Compound  Method  Remark  Result
MgCN2(01-12) (R-3m) covered by RbCl(100) (Fm-3m)  r2SCAN+rVV10  -  work of separation per unit area 0.298 J/m^2; smallest cross-interface atomic separation 2.73 Å; dipole potential step across the interface -0.917 eV
WO3(010) covered by TiAl(101)  r2SCAN+rVV10  this method failed its lab check  interface separation energy 2.60 J/m^2; work of adhesion (lesser of the work of separation and twice the metal surface energy) 2.60 J/m^2; Young–Dupré contact angle 74 °
bilayer IrNiTe4  r2SCAN+rVV10  this method failed a lab check: work of separation  separation energy per unit area 0.729 J/m^2
CdSiAs2(101) (I-42d) covered by Ba2ZrO4(001) (I4/mmm)  r2SCAN+rVV10  -  work of separation per unit area 0.493 J/m^2; smallest cross-interface atomic separation 2.15 Å; dipole potential step across the interface -1.32 eV
GeSe(001) (Pnma) covered by SrWO4(001) (I4_1/a)  r2SCAN+rVV10  -  work of separation per unit area 0.27 J/m^2; smallest cross-interface atomic separation 2.90 Å; dipole potential step across the interface 0.12 eV
Fm-3m NaCl(100) on P43212 ZnP2(001)  r2SCAN+rVV10  -  work of separation per unit area 0.244 J/m^2; smallest cross-interface atomic separation 2.74 Å; dipole potential step across the interface -0.932 eV
RbTmO2(10-11) (R-3m) covered by Bi2SiO5(110) (Cmc2_1)  r2SCAN+rVV10  -  work of separation per unit area 0.813 J/m^2; smallest cross-interface atomic separation 2.12 Å; dipole potential step across the interface 1.70 eV
I4/mmm In(110) on Pm-3m RuAl(100)  r2SCAN+rVV10  -  work of separation per unit area 3.74 J/m^2; smallest cross-interface atomic separation 2.68 Å; V_CPD -0.304 eV
TiN(001) on TiSi2(001) (C49 structure)  r2SCAN+rVV10  -  interface separation energy 1.67 J/m^2; work of adhesion (lesser of the work of separation and twice the metal surface energy) 1.67 J/m^2; Young–Dupré contact angle 94 °; equilibrium interface separation d_eq 1.81 Å
HfSe2(0001) (P-3m1) covered by CaSnO3(0001) (R-3)  r2SCAN+rVV10  -  work of separation per unit area 0.357 J/m^2; smallest cross-interface atomic separation 3.11 Å; dipole potential step across the interface -0.473 eV
TaB2(0001) (P6/mmm) covered by Hf(0001) (P6_3/mmc), fit 4  r2SCAN+rVV10  -  work of separation per unit area 7.05 J/m^2; smallest cross-interface atomic separation 2.41 Å; V_CPD -1.60 eV
InSe(0001) (R3m) covered by YSe(100) (Fm-3m)  r2SCAN+rVV10  this method failed a lab check: work of separation  work of separation per unit area 0.62 J/m^2